Calculated properties

Nb<sub>2</sub>Pt in I4/mcm | PBEsol+DMFT | Sommerfeld coefficient γ 7.542 mJ/(mol K²)
HfSnO<sub>4</sub> in Pmmm | r²SCAN | minimum optical phonon frequency ω<sub>min</sub> at the Γ point (imaginary modes negative) 64.22 cm^-1 | orientation-averaged linear thermal expansion coefficient α<sub>L</sub>(300 K) 2.733 10⁻⁶/K | Grüneisen coefficient at a temperature of 300 K 0.703 | C<sub>p</sub>(300 K) 112.86 J/(mol K) | standard entropy at 298.15 K 112.80 J/(mol K)
Ba<sub>2</sub>SrThTe<sub>7</sub> in Imm2, temperature: 300 | self-consistent phonons (a learned potential corrected by r2SCAN+rVV10, on DFT's structure as the potential relaxed it when warm) | SCPH phonon free energy at 300 K using a machine-learned potential corrected to r2SCAN -75.3 meV atom⁻¹ | SCPH phonon entropy S<sub>ph</sub>(300 K) from an ML potential with an r²SCAN correction 544 J/(mol K) | dynamical stabilization temperature (SCPH, r2SCAN-corrected potential) 0.0 K | anharmonicity measure σ^A at 300 K without zero-point motion (SCPH, r2SCAN-corrected potential) 0.26
PtZn<sub>2</sub>Al in Pmmn | r²SCAN | energy above the convex hull 101 meV atom⁻¹ | cohesive energy of the solid 3.57 eV per atom | N(E<sub>F</sub>) 0.25 per eV per atom | unenhanced Sommerfeld coefficient γ 2.32 mJ/(mol K²) | crystal density 10.3 g/cm^3 | spin-orbit-corrected formation energy per atom -0.501 eV per atom
CrRh6Al in P4/mmm | r²SCAN | energy above the convex hull 44 meV atom⁻¹ | cohesive energy of the solid 5.29 eV per atom | N(E<sub>F</sub>) 0.81 per eV per atom | unenhanced Sommerfeld coefficient γ 15.28 mJ/(mol K²) | crystal density 10.66 g/cm^3
MnHfN<sub>2</sub> in I4<sub>1</sub>/amd | r²SCAN | energy above the convex hull 6 meV atom⁻¹ | cohesive energy of the solid 6.12 eV per atom | N(E<sub>F</sub>) 0.16 per eV per atom | unenhanced Sommerfeld coefficient γ 1.56 mJ/(mol K²) | crystal density 9.61 g/cm^3 | spin-orbit-corrected formation energy per atom -1.328 eV per atom
CuAl<sub>2</sub>O<sub>4</sub> spinel | r²SCAN | energy above the convex hull 74 meV atom⁻¹ | cohesive energy of the solid 5.72 eV per atom | N(E<sub>F</sub>) 0.07 per eV per atom | unenhanced Sommerfeld coefficient γ 1.12 mJ/(mol K²) | crystal density 4.57 g/cm^3 [experimental value: density = 4.6 g/cm³ (spinel, X-ray density)]
ZrTi3CrMn3Fe4 in Pm, double counting: fixed, bands: pbesol, kelvin: 600 | PBEsol+DMFT at 600 K with a fixed double counting | relative DMFT spectral weight of the magnetic ions at the poorer gap edge (taken as 0 for no gap or a gap set by a wide band) 0.00 % | electronic heat capacity coefficient by DMFT 91 mJ/(mol K²)
La<sub>2</sub>Rh<sub>4</sub>CoNiB<sub>2</sub> in I4/mmm | PBEsol+DMFT | Sommerfeld coefficient γ 20.32 mJ/(mol K²)
MoW<sub>3</sub> in Immm | PBEsol+DMFT | Sommerfeld coefficient γ 4.576 mJ/(mol K²)
MgHfRuRh in F-43m | r²SCAN | energy above the convex hull 56 meV atom⁻¹ | cohesive energy of the solid 5.61 eV per atom | N(E<sub>F</sub>) 0.55 per eV per atom | unenhanced Sommerfeld coefficient γ 5.20 mJ/(mol K²) | crystal density 10.68 g/cm^3 | spin-orbit-corrected formation energy per atom -0.660 eV per atom
Co<sub>2</sub>HfSi<sub>2</sub> in I4/mmm, applied [100]–[001] shear of +3.6% | PBEsol+DMFT | Sommerfeld coefficient γ 7.600 mJ/(mol K²)